Compound; Space group; Theory; Result
Ag9 La11 Ni4; Cmmm, orthorhombic; r2SCAN; "Ni-site V_zz 4.46 ×10²¹ V/m²; Ni quadrupolar asymmetry parameter η_Q 0.34; Ni quadrupolar coupling constant C_Q (absolute value) 17.5 MHz; max. NQR freq. (Ni) 8.90 MHz"
Nb2SiSe4; P21/c; r²SCAN+rVV10; "Si-site V_zz -8.09 ×10²¹ V/m²; Si quadrupolar asymmetry parameter η_Q 0.51"
Am1 N3 Ta1; Pnma, orthorhombic; r2SCAN; "Ta-site V_zz -10.1 ×10²¹ V/m²; Ta quadrupolar asymmetry parameter η_Q 0.76; Ta quadrupolar coupling constant C_Q (absolute value) 775 MHz; max. NQR freq. (Ta) 156 MHz"
Al3 Cu1 Ge2 Y3; P-62m, hexagonal; r2SCAN; "Al-site V_zz 0.99 ×10²¹ V/m²; Al quadrupolar asymmetry parameter η_Q 0.88; Al quadrupolar coupling constant C_Q (absolute value) 3.53 MHz; max. NQR freq. (Al) 0.951 MHz; Ge-site V_zz -10.0 ×10²¹ V/m²; Ge quadrupolar asymmetry parameter η_Q 0.00"
Ag2 Zr1; Cmcm, orthorhombic; r2SCAN; "Zr-site V_zz 3.78 ×10²¹ V/m²; Zr quadrupolar asymmetry parameter η_Q 0.37; Zr quadrupolar coupling constant C_Q (absolute value) 16.1 MHz; max. NQR freq. (Zr) 4.71 MHz; Ag-site V_zz 1.70 ×10²¹ V/m²; Ag quadrupolar asymmetry parameter η_Q 0.53"
RuBi4; P4/nbm; r²SCAN+rVV10; "Ru-site V_zz -2.48 ×10²¹ V/m²; Ru quadrupolar asymmetry parameter η_Q 0.00; Ru quadrupolar coupling constant C_Q (absolute value) 27.5 MHz; max. NQR freq. (Ru) 8.26 MHz; Bi-site V_zz -28.2 ×10²¹ V/m²; Bi quadrupolar asymmetry parameter η_Q 0.54"
Cu2 Si1; Cmcm, orthorhombic; r2SCAN; "Cu-site V_zz 1.43 ×10²¹ V/m²; Cu quadrupolar asymmetry parameter η_Q 0.86; Cu quadrupolar coupling constant C_Q (absolute value) 7.61 MHz; max. NQR freq. (Cu) 4.24 MHz; Si-site V_zz 3.09 ×10²¹ V/m²; Si quadrupolar asymmetry parameter η_Q 0.42"
LaCo13; Fm-3c; r2SCAN; La-site V_zz 0.00 ×10²¹ V/m²
Eu1 O6 Ta2; P4/mmm, tetragonal; r2SCAN; "Eu-site V_zz -1.26 ×10²¹ V/m²; Eu quadrupolar asymmetry parameter η_Q 0.00; Eu quadrupolar coupling constant C_Q (absolute value) 27.4 MHz; max. NQR freq. (Eu) 8.22 MHz; Ta-site V_zz -1.38 ×10²¹ V/m²; Ta quadrupolar asymmetry parameter η_Q 0.00"
Br6 Cu1 K1 Pu1; C2/c, monoclinic; r²SCAN+U+rVV10; "K-site V_zz -0.51 ×10²¹ V/m²; K quadrupolar asymmetry parameter η_Q 0.95; K quadrupolar coupling constant C_Q (absolute value) 0.746 MHz; max. NQR freq. (K) 0.425 MHz; Cu-site V_zz 3.96 ×10²¹ V/m²; Cu quadrupolar asymmetry parameter η_Q 0.21"
Po4 Ra5 S1; Immm, orthorhombic; r²SCAN+rVV10; "S-site V_zz -1.64 ×10²¹ V/m²; S quadrupolar asymmetry parameter η_Q 0.99; S quadrupolar coupling constant C_Q (absolute value) 2.75 MHz; max. NQR freq. (S) 1.58 MHz"
Al3 Ba3 Ga2; P6_3/mmc, hexagonal; r2SCAN; "Ga-site V_zz -3.34 ×10²¹ V/m²; Ga quadrupolar asymmetry parameter η_Q 0.00; Ga quadrupolar coupling constant C_Q (absolute value) 13.8 MHz; max. NQR freq. (Ga) 6.90 MHz; Al-site V_zz 0.89 ×10²¹ V/m²; Al quadrupolar asymmetry parameter η_Q 0.24"
Al9 Ca2 Cu3; C2/c, monoclinic; r2SCAN; "Ca-site V_zz -0.22 ×10²¹ V/m²; Ca quadrupolar asymmetry parameter η_Q 0.60; Ca quadrupolar coupling constant C_Q (absolute value) 0.218 MHz; max. NQR freq. (Ca) 0.045 MHz"
Br6 Cs2 Ga1 Y1; P2_1/c, monoclinic; r²SCAN+rVV10; "Ga-site V_zz 0.31 ×10²¹ V/m²; Ga quadrupolar asymmetry parameter η_Q 0.79; Ga quadrupolar coupling constant C_Q (absolute value) 1.28 MHz; max. NQR freq. (Ga) 0.701 MHz"
Ba1 O8 Sn1 V2; C2/m, monoclinic; r2SCAN; "Ba-site V_zz -16.0 ×10²¹ V/m²; Ba quadrupolar asymmetry parameter η_Q 0.16; Ba quadrupolar coupling constant C_Q (absolute value) 91.0 MHz; max. NQR freq. (Ba) 45.7 MHz; Sn-site V_zz -2.04 ×10²¹ V/m²; Sn quadrupolar asymmetry parameter η_Q 0.94"
Al5 Ni1; I4/mcm, tetragonal; r2SCAN; "Ni-site V_zz 0.89 ×10²¹ V/m²; Ni quadrupolar asymmetry parameter η_Q 0.00; Ni quadrupolar coupling constant C_Q (absolute value) 3.47 MHz; max. NQR freq. (Ni) 1.73 MHz"
CaYAu2; Amm2; r2SCAN; "Ca-site V_zz 0.94 ×10²¹ V/m²; Ca quadrupolar asymmetry parameter η_Q 0.45; Ca quadrupolar coupling constant C_Q (absolute value) 0.931 MHz; max. NQR freq. (Ca) 0.195 MHz; Y-site V_zz 1.08 ×10²¹ V/m²; Y quadrupolar asymmetry parameter η_Q 0.76"
Na6MnF12; P-1; r²SCAN+U; "Mn-site V_zz 1.54 ×10²¹ V/m²; Mn quadrupolar asymmetry parameter η_Q 0.53; Mn quadrupolar coupling constant C_Q (absolute value) 12.3 MHz; max. NQR freq. (Mn) 3.52 MHz"
As3 Bi2 Sn1; I4/mmm, tetragonal; r²SCAN+rVV10; "Sn-site V_zz -1.65 ×10²¹ V/m²; Sn quadrupolar asymmetry parameter η_Q 0.00; Bi-site V_zz -2.92 ×10²¹ V/m²; Bi quadrupolar asymmetry parameter η_Q 0.00; Bi quadrupolar coupling constant C_Q (absolute value) 29.8 MHz; max. NQR freq. (Bi) 4.96 MHz"
Y2BC2; I4/mmm; r2SCAN; "Y-site V_zz 11.0 ×10²¹ V/m²; Y quadrupolar asymmetry parameter η_Q 0.00; B-site V_zz -2.85 ×10²¹ V/m²; B quadrupolar asymmetry parameter η_Q 0.00; B quadrupolar coupling constant C_Q (absolute value) 2.80 MHz; max. NQR freq. (B) 1.40 MHz"
Ag3 Co1 O8 Pd3; C2/m, monoclinic; r²SCAN+U; "Co-site V_zz -0.51 ×10²¹ V/m²; Co quadrupolar asymmetry parameter η_Q 0.18; Co quadrupolar coupling constant C_Q (absolute value) 5.23 MHz; max. NQR freq. (Co) 1.12 MHz"
Mn1 Sb1 Sn1; Fmmm, orthorhombic; r2SCAN; "Mn-site V_zz -0.73 ×10²¹ V/m²; Mn quadrupolar asymmetry parameter η_Q 0.02; Mn quadrupolar coupling constant C_Q (absolute value) 5.79 MHz; max. NQR freq. (Mn) 1.74 MHz; Sn-site V_zz -14.1 ×10²¹ V/m²; Sn quadrupolar asymmetry parameter η_Q 0.10"
Au1 Bi1; P6_3/mmc, hexagonal; r²SCAN+rVV10; "Bi-site V_zz -7.93 ×10²¹ V/m²; Bi quadrupolar asymmetry parameter η_Q 0.00; Bi quadrupolar coupling constant C_Q (absolute value) 80.9 MHz; max. NQR freq. (Bi) 13.5 MHz"
Ir1 Rb1 Rh1 Sb2; I-4m2, tetragonal; r²SCAN+rVV10; "Rb-site V_zz -2.93 ×10²¹ V/m²; Rb quadrupolar asymmetry parameter η_Q 0.00; Rb quadrupolar coupling constant C_Q (absolute value) 9.47 MHz; max. NQR freq. (Rb) 4.73 MHz; Rh-site V_zz 3.37 ×10²¹ V/m²; Rh quadrupolar asymmetry parameter η_Q 0.00"
As1 P4 Zr5; Immm, orthorhombic; r2SCAN; "As-site V_zz -2.81 ×10²¹ V/m²; As quadrupolar asymmetry parameter η_Q 0.19; As quadrupolar coupling constant C_Q (absolute value) 21.1 MHz; max. NQR freq. (As) 10.6 MHz"
Ag1 Br4 Hg1 In1; C2/m, monoclinic; r²SCAN+rVV10; "Ag-site V_zz -3.68 ×10²¹ V/m²; In-site V_zz 6.13 ×10²¹ V/m²; In quadrupolar asymmetry parameter η_Q 0.37; In quadrupolar coupling constant C_Q (absolute value) 114 MHz; max. NQR freq. (In) 18.8 MHz"
C8H10Br2CdN6O2; P-1; r²SCAN+rVV10; "Cd-site V_zz 3.71 ×10²¹ V/m²; Cd quadrupolar asymmetry parameter η_Q 0.53"
Ba2 Mn2 S5; C2/m, monoclinic; r2SCAN; "Ba-site V_zz 2.55 ×10²¹ V/m²; Ba quadrupolar asymmetry parameter η_Q 0.38; Ba quadrupolar coupling constant C_Q (absolute value) 14.6 MHz; max. NQR freq. (Ba) 7.44 MHz; Mn-site V_zz 1.36 ×10²¹ V/m²; Mn quadrupolar asymmetry parameter η_Q 0.91"
La2Pd2Ag3; C2/m; r2SCAN; "La-site V_zz 3.52 ×10²¹ V/m²; La quadrupolar asymmetry parameter η_Q 0.29; La quadrupolar coupling constant C_Q (absolute value) 17.5 MHz; max. NQR freq. (La) 3.73 MHz; Pd-site V_zz 14.5 ×10²¹ V/m²; Pd quadrupolar asymmetry parameter η_Q 0.67"
Sr2CdBr6; P-3; r²SCAN+rVV10; "Br-site V_zz 13.9 ×10²¹ V/m²; Br quadrupolar asymmetry parameter η_Q 0.14; Br quadrupolar coupling constant C_Q (absolute value) 104 MHz; max. NQR freq. (Br) 52.2 MHz"
Al2 K3 P3; P2_1/m, monoclinic; r²SCAN+rVV10; "Al-site V_zz -2.07 ×10²¹ V/m²; Al quadrupolar asymmetry parameter η_Q 0.65; Al quadrupolar coupling constant C_Q (absolute value) 7.34 MHz; max. NQR freq. (Al) 2.06 MHz"
Rb3K3MgBr8; R-3m; r²SCAN+rVV10; "Rb-site V_zz 3.23 ×10²¹ V/m²; Rb quadrupolar asymmetry parameter η_Q 0.68; Rb quadrupolar coupling constant C_Q (absolute value) 10.4 MHz; max. NQR freq. (Rb) 5.60 MHz; K-site V_zz 1.27 ×10²¹ V/m²; K quadrupolar asymmetry parameter η_Q 0.82"